DFT results

[DFT-LDA] cubic AuMo2Se4 in Fd-3m (remark: not the ground state; doubtful): unit-cell volume (56 atoms) = 1167 Å³
[HSE06 hybrid DFT] Pb2ScNbO6 in P4/mmm: unit-cell volume (10 atoms) = 133.5 Å³, volume per atom = 13.35 Å³
[vdW-DF3-opt1] Ba2PdO4 in Cmmm: cell volume (Z = 2) = 272.0 Å³
[r2SCAN+rVV10] Tl2HgSiTe4 in P4/nbm: volume of the unit cell (Z = 2) = 504.6 Å³
[GAM] ZnInN in P4/nmm: volume of the conventional unit cell = 95.38 Å³, number of formula units Z = 2
[HSEsol] Co2B in I4/mcm: volume of the unit cell = 101.4 Å³, number of atoms in the cell = 12
[DFT-LDA] AlNTi2 MAX phase: unit cell volume (Z = 2) = 100.2 Å³, volume per atom = 12.53 Å³
[r2SCAN+U] tetragonal BaCrO2 in P4/mmm: volume of the unit cell (4 atoms) = 62.28 Å³
[HSE06 hybrid DFT] trigonal Al2MgPt2 in P-3m1: cell volume V = 83.15 Å³, number of atoms in the cell = 5
[r2SCAN+rVV10] orthorhombic BCoW in Pnma: unit cell volume (12 atoms) = 120.2 Å³
[AM05] hexagonal Mn3Sn in P6_3/mmc: volume of the unit cell (Z = 2) = 105.7 Å³
[r2SCAN+SOC] trigonal LaN2Sc in P3m1: cell volume V (Z = 3) = 177.4 Å³